Simulation summary

Q: What does HSE06 give for ScAuTe2 in R3m?
A: The cell volume (hexagonal axes, 12 atoms) is 347.4 Å³.

Q: What does PBE give for Ba2TiSnO6 in Pmm2?
A: The unit cell volume is 140.8 Å³, the number of atoms in the cell is 10 and the volume per atom is 14.08 Å³.

Task: estimate the rev-vdW-DF2 result for tetragonal PbO.
Answer: volume of the unit cell (Z = 2) 81.93 Å³ and volume per atom 20.48 Å³

Q: What does PBEsol give for V2Nb4CN5 in P3m1?
A: The volume of the conventional unit cell (Z = 1) is 118.3 Å³ and the volume per atom is 9.862 Å³.

Task: estimate the r2SCAN result for Zn5Pd3 in Cmmm.
Answer: unit-cell volume (Z = 2) 224.0 Å³

Task: estimate the r2SCAN result for In4Al3P6Bi in Cm.
Answer: unit cell volume 693.1 Å³, number of atoms in the cell 28 and volume per atom 24.75 Å³

Q: What does r2SCAN give for AlTaZrC in P-6m2?
A: The unit cell volume is 125.0 Å³ and the number of formula units Z is 2.

Task: estimate the PBEsol result for V2Hf2C3 in C2/m.
Answer: volume of the unit cell (14 atoms) 166.9 Å³

Q: What does rigid-ion Morse (force field) give for Zn3MgO4 in Amm2?
A: The volume of the unit cell is 196.1 Å³ and the number of formula units Z is 2.

Q: What does r²SCAN+rVV10 give for AlBiSe3 in R3m?
A: The unit-cell volume (hexagonal axes) is 374.8 Å³ and the number of formula units Z is 3.

Task: estimate the GFN1-xTB (tight binding) result for Ga4P3As in Pmm2.
Answer: unit cell volume 182.6 Å³ and number of atoms in the cell 8

Q: What does SevenNet-l3i5 (machine-learned potential) give for AgZrSiAs in P4/nmm?
A: The unit cell volume (8 atoms) is 143.9 Å³.

Q: What does PBEsol give for HgMgCa2As4 in I-4m2?
A: The unit cell volume is 349.3 Å³, the number of formula units Z is 2 and the volume per atom is 21.83 Å³.

Q: What does HSE06 give for Zn2P2Se6 in R-3?
A: The unit cell volume (hexagonal axes, Z = 3) is 773.1 Å³.

Task: estimate the PET-OMat-S (machine-learned potential) result for SiC7 in Amm2.
Answer: unit cell volume 111.2 Å³ and number of formula units Z 2

Q: What does SevenNet-0 (machine-learned potential) give for PtGaSi in P4/nmm (remark: doubtful: it relaxed to a cell whose proportions differ from the given one's by over 8%)?
A: The unit-cell volume (Z = 2) is 102.0 Å³ and the volume per atom is 17.00 Å³.

Q: What does r2SCAN give for TaHfCa2N4 in P2/m?
A: The cell volume is 99.60 Å³ and the number of atoms in the cell is 8.

Q: What does r2SCAN give for KLaAl4Si4 in P-3m1?
A: The unit cell volume is 230.5 Å³ and the number of formula units Z is 1.

Task: estimate the r²SCAN+rVV10 result for ZrMgAs2Se6 in P-1.
Answer: unit cell volume 974.4 Å³, number of formula units Z 4 and volume per atom 24.36 Å³

Task: estimate the HSE06 result for CaCo2P2 in I4/mmm.
Answer: volume of the unit cell (Z = 2) 139.3 Å³

Task: estimate the PET-OMat-S (machine-learned potential) result for CdAu in R-3m.
Answer: cell volume (hexagonal axes, 6 atoms) 117.6 Å³

Task: estimate the PBEsol result for Zn4RhIrMg2 in Amm2.
Answer: cell volume (Z = 2) 256.1 Å³

Task: estimate the r²SCAN+U+rVV10 result for MnV3O12H12 in Pc.
Answer: unit-cell volume (Z = 2) 460.9 Å³

Q: What does r2SCAN give for AgInS2 in Amm2?
A: The cell volume is 793.4 Å³ and the number of atoms in the cell is 32.